Computed values

Within GGA-PBEsol, NbVMo2 (#123) is found to have a cell volume per atom of 15.2 Å3/atom.
Within r²SCANh, Ba2Bi2O5 (#14) (ε_[010] = +1.5%, uniaxial) is found to have a computed Eg (direct) of 2.999 eV.
Tl3Ho3US8 (R-3m) was studied in HSE (remark: 4f levels left out), where its computed band gap equals 2.17 eV.
Within rVV10, LaCl2I (#166) is found to have a lowest q = 0 optical phonon frequency ν_opt (minus sign if imaginary) of 38.84 1/cm.
WCr2B4 (#71) was studied in r²SCAN, where its ħω_p (intraband, unscreened) equals 2.75 eV, its quasi-static Q_LSPR (−ε1/ε2) at 633 nm equals 0.15, its percentage of solar radiation absorbed by an opaque slab equals 39 %, its luminous transmittance of a 10 nm thick film equals 22 % and its average imaginary part of the interband relative permittivity (800–2500 nm) equals 56.
Y3Sc (#59) was studied in r²SCAN, where its DOS at the Fermi level equals 0.87 per eV per atom.
An As vacancy (V_As) in MgSiAsP (#9) was studied in r²SCAN with HSE06 band edges, where its ZPL energy for electron capture by the +1 charge state equals 1.00 eV, its dFC (electron capture, initial charge state +1) equals 0.30 eV, its ⟨ħω⟩ (e⁻ capture, initial q = +1) equals 30 meV, its lower limit of the Huang-Rhys parameter for electron capture at q = +1 equals 9.8, its configuration-coordinate crossing-point barrier for electron capture by the +1 charge state equals 0.42 eV and its emission peak energy for radiative electron capture in charge state +1 equals 0.70 eV.
Within r²SCAN+rVV10 shifted to the HSE06 gap, C14H8Cu2N6O (#15) is found to have a long-wavelength limit of the optical refractive index n∞ of 1.96, an electronic part of the relative permittivity (εel) of 3.82, a RI at 589 nm of 2.06, a birefringence Δn at long wavelengths of 0.264, a double refraction for 589 nm light of 0.333 and an absorption threshold for vertical transitions at α = 1 μm⁻¹ of 1.97 eV.
P-type transport in Mg2SnF6 (#162) was studied in r²SCAN + spin-orbit coupling, where its (S²σ/τ)_max at room temperature subject to abs(S) ≥ 100 μV/K equals 11 ×10¹⁰ W/(m K² s).
Within r²SCAN with HSE06 band edges, vanadium at the Zn position in ordered ZnTe0.2Se0.8 (#119) (site 4e, (x, y, z) = (0, 0, 0.19), μ limit with the lowest defect E_form) is found to have a formation energy (charge +2, Fermi level at VBM) of 0.36 eV, a formation energy (charge +1, Fermi level at VBM) of 0.11 eV, a formation energy (charge 0, Fermi level at VBM) of 1.17 eV and a formation energy (charge -1, Fermi level at VBM) of 3.66 eV.
CaPdBN (#129) was studied in r²SCAN + spin-orbit coupling (remark: The undoped crystal's own electrons and holes change the coefficient by 10 μV/K or more up to 10²⁰ per cm³ at 300 K, up to 10²¹ at 600 K and up to 10²¹ at 900 K, and the second set's often at heavier doping and lower temperature too. Those values, of which some even have their sign reversed, hang on the overlap, and on giving electrons and holes the same relaxation time. r2SCAN can close a real gap. HSE06 gives these bands no gap), where its a-axis Seebeck coefficient αa (undoped, T = 300 K) equals 4 μV K⁻¹, its a-axis Seebeck coefficient αa (undoped, T = 600 K) equals 2 μV K⁻¹, its a-axis Seebeck coefficient αa (undoped, T = 900 K) equals 4 μV K⁻¹, its intrinsic Scc(300 K) equals -73 μV K⁻¹, its intrinsic Scc(600 K) equals -112 μV K⁻¹ and its intrinsic Scc(900 K) equals -136 μV K⁻¹.
Within r²SCAN+U, namansilite (NaMnSi2O6) is found to have a Curie temperature of 17 K, a magnetic transition temperature (MFA) of 24 K, a θCW of 24 K, a magnon bandwidth W of 5.3 meV, a spin-wave stiffness constant D of 12 meV Å² and an A_exch of 0.18 pJ/m.